M11 gives the Br(i)^0 defect in ZrBr2I2 in C2/c, monoclinic (supercell size: 30 atoms) a computed gap between filled and empty levels of 5.364 eV, a net spin moment of the cell of 1 μB and a largest spin moment on one atom of 0.415 μB.
DFT-LDA gives a neutral In-on-Ga antisite (next to 1 In and 3 Se) in In2Ga2SeTe3 in P3m1 (32-atom cell) a computed gap between filled and empty levels of 0.082 eV.